Calculated properties

[r²SCAN] apatite-type Ca5(PO4)3Br: splitting of the top two valence bands = 0.34 eV
[r²SCAN] SrPb2Br6·5H2O [C2/c]: splitting of the top two valence bands = 0.00 eV
[r²SCAN+rVV10] Sr2ZrTe4 [Pbam]: splitting of the top two valence bands = 0.30 eV
[r²SCAN] barium palladium hafnium selenide (BaPdHfSe3) [Cmcm, no. 63]: splitting of the top two valence bands = 0.26 eV
[r²SCAN+rVV10] C15H12Br2N2 [P-1]: splitting of the top two valence bands = 0.03 eV
[r²SCAN+rVV10] LiGaPo2 [I-42d, no. 122]: splitting of the top two valence bands = 0.15 eV
[r²SCAN+rVV10] barium erbium silver selenide (BaErAgSe3) [Cmcm, no. 63]: splitting of the top two valence bands = 0.01 eV
[r²SCAN] sodium iridium copper hydride (Na2IrCuH6) [P-3m1, no. 164]: splitting of the top two valence bands = 0.00 eV
[r²SCAN+rVV10] CdZn2PBr3 [Pm, no. 6]: splitting of the top two valence bands = 0.25 eV
[r²SCAN] copper zinc oxide (Cu2ZnO4) [Pbcm, no. 57]: splitting of the top two valence bands = 0.00 eV
[r²SCAN+rVV10] C4H16Cl2N2O10 [P21/c, no. 14]: splitting of the top two valence bands = 0.00 eV
[r²SCAN+rVV10] C12H10BrNO [P-1]: splitting of the top two valence bands = 0.00 eV